Computed values

r2SCAN, with a whole hole run on GdAlO3 perovskite (Pnma) finished: absorption cross-section at the first O K-edge peak with a full core hole = 0.944 Mb, position of the first O K-edge XANES peak (full core hole) = 535.43 eV, energy of the first inflection in the oxygen K-edge XANES in the full core-hole (FCH) approximation = 532.4 eV, position of the oxygen K-edge absorption maximum in the full core-hole (FCH) approximation = 541.8 eV